{"formula": "Y-Au-Ga compound YAuGa₆", "sg": "P4/mmm", "case": "element: Y", "xc": "r²SCAN, harmonic", "upper-to-lower edge frequency ratio of the lowest phonon band gap (r2SCAN, 1 if no gap)": 1.28, "zero-point energy (r2SCAN) [meV atom⁻¹]": 23.5, "entropy of lattice vibrations at 298 K at the r2SCAN level [J/(mol K)]": 337.6, "Y phonon band center from r2SCAN [cm⁻¹]": 59, "mean force constant of Y (r2SCAN) [N/m]": 21, "RMS displacement of Y along one axis at 0 K (r2SCAN) [Å]": 0.0598}
{"formula": "molybdenum chromium germanide Mo₂CrGe", "sg": "P4₂/mmc", "xc": "r2SCAN", "energy above the ground-state hull [meV atom⁻¹]": 48, "cohesive energy [eV/atom]": 4.72, "DOS at E_F [per eV per atom]": 0.52, "band-structure Sommerfeld coefficient γ_band [mJ/(mol K²)]": 4.88, "density [g/cm^3]": 9.05}